Calculated properties

Sillén-type BaBiO2Br was studied in r²SCAN, where its oxygen 2p occupation number per atom equals 5.1, its occupied O 2p band centre relative to the VBM equals -1.91 eV, its bromine 4p occupation number per atom equals 5.7 and its occupied Br 4p band centre relative to the VBM equals -1.81 eV.

Within r2SCAN+rVV10, Ca2CeThP4 [#10] is found to have a cerium 5d occupation number per atom of 2.3, a cerium 4f occupation number per atom of 1.0, an occupied Ce 4f band centre relative to the VBM of -0.55 eV, a thorium 6d occupation number per atom of 2.5, a thorium 5f occupation number per atom of 0.6 and an occupied Th 5f band centre relative to the VBM of -0.85 eV.

Within r²SCAN, MgPtAuIn [#216] is found to have an indium 5p occupation number per atom of 2.7 and a DOS-weighted average of E − EF over occupied In 5p states of -3.98 eV.

Within r2SCAN+U, Rb2TlCo2F7 [#44] is found to have a cobalt 3d occupation number per atom of 7.1, an occupied Co 3d band centre relative to the VBM of -2.13 eV, a fluorine 2p occupation number per atom of 5.7 and an occupied F 2p band centre relative to the VBM of -3.35 eV.

Within r2SCAN+U, MnTe6O13 [#148] is found to have a manganese 3d occupation number per atom of 5.1, an occupied Mn 3d band centre relative to the VBM of -1.91 eV, a tellurium 5s occupation number per atom of 1.4, an occupied Te 5s band centre relative to the VBM of -8.98 eV, a tellurium 5p occupation number per atom of 1.9 and an occupied Te 5p band centre relative to the VBM of -5.12 eV.

LaNbO4 [#141] was studied in r²SCAN, where its oxygen 2p occupation number per atom equals 4.8 and its occupied O 2p band centre relative to the VBM equals -1.43 eV.

Within r²SCAN, Y2ScRh5Si2 [P4/mbm] is found to have an yttrium 4d occupation number per atom of 2.0, a DOS-weighted average of E − EF over occupied Y 4d states of -2.95 eV, a scandium 3d occupation number per atom of 1.7, a DOS-weighted average of E − EF over occupied Sc 3d states of -2.14 eV, a rhodium 4d occupation number per atom of 8.4 and a DOS-weighted average of E − EF over occupied Rh 4d states of -2.99 eV.

CuAgAuAl [#216] was studied in r²SCAN, where its copper 3d occupation number per atom equals 9.8, its DOS-weighted average of E − EF over occupied Cu 3d states equals -2.80 eV, its silver 4d occupation number per atom equals 9.8, its DOS-weighted average of E − EF over occupied Ag 4d states equals -5.72 eV, its gold 5d occupation number per atom equals 9.6 and its DOS-weighted average of E − EF over occupied Au 5d states equals -5.56 eV.

Within r²SCAN, Cr3PtN [P-4m2] is found to have a chromium 3d occupation number per atom of 4.8, a DOS-weighted average of E − EF over occupied Cr 3d states of -2.17 eV, a platinum 5d occupation number per atom of 9.0, a DOS-weighted average of E − EF over occupied Pt 5d states of -3.37 eV, a nitrogen 2p occupation number per atom of 4.3 and a DOS-weighted average of E − EF over occupied N 2p states of -5.65 eV.

Within r²SCAN, BaScIO6 [#149] is found to have a barium 5p occupation number per atom of 5.9, an occupied Ba 5p band centre relative to the VBM of -9.83 eV, a scandium 3d occupation number per atom of 1.2, an occupied Sc 3d band centre relative to the VBM of -2.17 eV, an iodine 5p occupation number per atom of 1.4 and an occupied I 5p band centre relative to the VBM of -5.51 eV.

C20H12CuN2O4 [#15] was studied in r2SCAN+rVV10, where its carbon 2p occupation number per atom equals 2.6, its occupied C 2p band centre relative to the VBM equals -5.33 eV, its oxygen 2p occupation number per atom equals 4.7 and its occupied O 2p band centre relative to the VBM equals -3.64 eV.

Sc3Zn4Ge2 [#189] was studied in r²SCAN, where its germanium 4p occupation number per atom equals 3.7 and its DOS-weighted average of E − EF over occupied Ge 4p states equals -3.37 eV.

BaGa2O4 [Cmc21] was studied in r²SCAN, where its oxygen 2p occupation number per atom equals 5.1 and its occupied O 2p band centre relative to the VBM equals -1.52 eV.

LaRhZnSi2 [#119] was studied in r²SCAN, where its lanthanum 5d occupation number per atom equals 2.4, its DOS-weighted average of E − EF over occupied La 5d states equals -2.67 eV, its lanthanum 4f occupation number per atom equals 0.2, its DOS-weighted average of E − EF over occupied La 4f states equals -1.95 eV, its rhodium 4d occupation number per atom equals 8.5 and its DOS-weighted average of E − EF over occupied Rh 4d states equals -2.55 eV.

Within r²SCAN, Nb12Sn3Sb [#47] is found to have an antimony 5s occupation number per atom of 1.3, a DOS-weighted average of E − EF over occupied Sb 5s states of -10.58 eV, an antimony 5p occupation number per atom of 3.3 and a DOS-weighted average of E − EF over occupied Sb 5p states of -4.14 eV.

Ca3RuGa3Ge2 [#189] was studied in r²SCAN, where its germanium 4s occupation number per atom equals 1.5, its DOS-weighted average of E − EF over occupied Ge 4s states equals -8.17 eV, its germanium 4p occupation number per atom equals 3.5 and its DOS-weighted average of E − EF over occupied Ge 4p states equals -2.02 eV.